We ran hybrid DFT (HSE06) on TaNbMo2C3 (R3m) and found that its unit cell volume (hexagonal axes) is 244.4 Å³ and its number of atoms in the cell is 21.

When V3WRu2 (P4/mmm) is calculated with PET-OMAD-S (machine-learned potential), the conventional cell volume (6 atoms) is 80.86 Å³ and the volume per atom is 13.48 Å³.

We ran DFT (LDA) on TaSe2 (C2/m) and found that its cell volume V is 368.5 Å³, its number of atoms in the cell is 18 and its volume per atom is 20.47 Å³.

When AgNi2Cu2 (Fmm2) is calculated with DFT (r2SCAN), the cell volume is 245.2 Å³ and the number of atoms in the cell is 20.

When Sc3Bi2S (Immm) is calculated with DFT (LDA), the unit cell volume is 267.5 Å³ and the number of atoms in the cell is 12.

When gallium(II) sulfide (P-6m2) is calculated with PBE+D3(BJ), the volume of the conventional unit cell is 171.1 Å³, the number of formula units Z is 4 and the volume per atom is 21.39 Å³.

We ran DFT (r2SCAN) on LiTiVO4 (P4122) and found that its cell volume V (28 atoms) is 287.8 Å³ and its volume per atom is 10.28 Å³.

We ran r2SCAN+rVV10 on In3Nb2O4 (P-3m1) and found that its cell volume V (9 atoms) is 132.3 Å³.